LiNbO3-type ZnTiO3 (R3c), In substituting for Ti, 1 in 14; r2SCAN meta-GGA; substitution energy E_sub 6.76 eV
iron boride Fe₇B₃ (P6₃mc, no. 186), C(B), 1 in every 12 substituted; GGA-PBEsol; substitution energy E_sub 0.81 eV
Ca₃Zn₂Ga₉ intermetallic (C2/m, no. 12), Zr(Ca) (12-fold site), 1 in every 6 substituted; HSE06 hybrid DFT; substitution energy E_sub 0.60 eV
hafnium silicide Hf₃Si₂ (P4/mbm, no. 127), Ni(Hf) (4-fold site), 1 in every 18 substituted; GGA-PBEsol; substitution energy E_sub 1.43 eV